Compound; Symmetry; Theory; Result
VWAs4; Cm; r2SCAN meta-GGA; "magnetic moment at the V site 0.67 μ_B; magnetic moment at the W site 0.12 μ_B"
Fr2H2Se; C2/c; r2SCAN+rVV10; "convex hull distance ΔE_hull 0.0 meV per atom; density 5.72 g/cm^3; formation enthalpy with spin-orbit coupling -0.762 eV per atom"
AgIrTeO6; P-31c; r2SCAN meta-GGA; "antiferromagnetic ordering temperature 99 K; T_MFA 130 K; asymptotic Curie temperature -56 K; magnon bandwidth W 54 meV; maximum magnon velocity 20 km s⁻¹; minimum spin-wave velocity 11 km s⁻¹"
BaCo4InO7; P1; r2SCAN+U; "m_e* at 12° from the (010) plane normal 3.7 m₀; effective mass m_n* for electrons 12° away from the a axis 9.2 m₀"